DFT results

Crystal & Space group & Functional & Remark & Energy relative to the composition-weighted average of Co₄N and Zn₄N in their Pm3̄m forms [meV atom⁻¹] \\
\hline
Zn3CoN & P4/mmm & LDA & doubtful: it includes the strain energy of another functional's geometry & -82.75 \\